First-principles data

| Compound | Symmetry | Theory | Result |
|---|---|---|---|
| Ba2 H6 Ru1 | #225 | r2SCAN shifted to the HSE06 gap | long-wavelength refractive index 2.04; optical dielectric constant 4.16; refractive index at a wavelength of 589 nm 2.10; Abbe's number 23; photon energy at which the direct absorption coefficient reaches 1 μm⁻¹ 3.59 eV; calculated excess of the optical onset over the energy gap 0.39 eV |
| Ba4ScU3O12 | C2/m | r2SCAN+U shifted to the HSE06 gap | long-wavelength refractive index 2.11; optical dielectric constant 4.44; refractive index at a wavelength of 589 nm 2.40; double refraction at long wavelengths 0.047; photon energy at which the direct absorption coefficient reaches 1 μm⁻¹ 2.02 eV |
| Ag1 C2 Na1 | #123 | r2SCAN shifted to the HSE06 gap | long-wavelength refractive index 1.99; optical dielectric constant 3.96; refractive index at a wavelength of 589 nm 2.09; double refraction at long wavelengths 0.405; birefringence value (Δn) at λ = 589 nm 0.442; photon energy at which the direct absorption coefficient reaches 1 μm⁻¹ 3.61 eV |
| Cs1 F12 Ga3 Rb2 | #166 | r2SCAN shifted to the HSE06 gap | long-wavelength refractive index 1.44; optical dielectric constant 2.08; refractive index at a wavelength of 589 nm 1.45; double refraction at long wavelengths 0.014; birefringence value (Δn) at λ = 589 nm 0.015; Abbe's number 96 |
| Fe2 O24 P6 Sn1 Ti3 | #1 | r2SCAN+U shifted to the HSE06 gap | long-wavelength refractive index 1.85; optical dielectric constant 3.42; refractive index at a wavelength of 589 nm 1.72; double refraction at long wavelengths 0.272; birefringence value (Δn) at λ = 589 nm 0.135; photon energy at which the direct absorption coefficient reaches 1 μm⁻¹ 1.42 eV |
| Ag1 F6 Sr1 | #2 | r2SCAN shifted to the HSE06 gap | long-wavelength refractive index 2.02; optical dielectric constant 4.10; refractive index at a wavelength of 589 nm 2.37; double refraction at long wavelengths 0.319; birefringence value (Δn) at λ = 589 nm 0.736; photon energy at which the direct absorption coefficient reaches 1 μm⁻¹ 2.19 eV |
| Ba3Ga3NbSi2O14 | P321 | r2SCAN shifted to the HSE06 gap | long-wavelength refractive index 1.81; optical dielectric constant 3.26; refractive index at a wavelength of 589 nm 1.83; double refraction at long wavelengths 0.037; birefringence value (Δn) at λ = 589 nm 0.042; Abbe's number 42 |
| Hg2 S2 Zr1 | #164 | r2SCAN+rVV10 shifted to the HSE06 gap | long-wavelength refractive index 3.91; optical dielectric constant 15.3; refractive index at a wavelength of 589 nm 3.99; double refraction at long wavelengths 0.527; birefringence value (Δn) at λ = 589 nm 0.864; photon energy at which the direct absorption coefficient reaches 1 μm⁻¹ 0.49 eV |
| Cu1 Fe1 K1 Se2 | #119 | r2SCAN shifted to the HSE06 gap | long-wavelength refractive index 2.37; optical dielectric constant 5.59; refractive index at a wavelength of 589 nm 2.58; double refraction at long wavelengths 0.157; birefringence value (Δn) at λ = 589 nm 0.206; photon energy at which the direct absorption coefficient reaches 1 μm⁻¹ 2.48 eV |
| I6 K1 Na2 Np1 | #146 | r2SCAN+rVV10 shifted to the HSE06 gap | long-wavelength refractive index 1.81; optical dielectric constant 3.28; refractive index at a wavelength of 589 nm 1.85; double refraction at long wavelengths 0.019; birefringence value (Δn) at λ = 589 nm 0.024; Abbe's number 28 |
| Na4 Np3 Pu1 S8 | #166 | r2SCAN shifted to the HSE06 gap | long-wavelength refractive index 2.56; optical dielectric constant 6.54; refractive index at a wavelength of 589 nm 2.59; double refraction at long wavelengths 0.551; birefringence value (Δn) at λ = 589 nm 0.619; photon energy at which the direct absorption coefficient reaches 1 μm⁻¹ 1.41 eV |
| Ge2SiS6 | Ibam | r2SCAN shifted to the HSE06 gap | long-wavelength refractive index 2.31; optical dielectric constant 5.34; refractive index at a wavelength of 589 nm 2.43; double refraction at long wavelengths 0.044; birefringence value (Δn) at λ = 589 nm 0.034; Abbe's number 14 |